Simulation summary

| Crystal | Symmetry | Theory | Result |
|---|---|---|---|
| In6AlGaS8 | Amm2 | r²SCAN | volume of the unit cell (32 atoms) 826.1 Å³; volume per atom 25.82 Å³ |
| Sr3Sc2O6 | I4/mmm | MACE-MPA-0 (machine-learned potential) | volume of the unit cell (22 atoms) 339.1 Å³; volume per atom 15.41 Å³ |
| Na2Li2NpO5 | Cm | r²SCAN | volume of the unit cell 231.1 Å³; number of formula units Z 2 |
| MnFe2PdNi8 | P4mm | PET-OMat-S (machine-learned potential) | volume of the unit cell (Z = 1) 138.1 Å³ |
| K2MgHfO4 | C2/m, No. 12 | PBEsol | volume of the unit cell (Z = 2) 213.8 Å³ |
| Pr2Te4O11 | C2/c, No. 15 | MS2 | volume of the unit cell 1055 Å³; number of atoms in the cell 68 |
| TiTaNbN3 | Pmm2 | PBEsol | volume of the unit cell 123.5 Å³; number of formula units Z 2 |
| Cu2MoO5 | C2/m | r²SCAN | volume of the unit cell (Z = 4) 425.4 Å³; volume per atom 13.29 Å³ |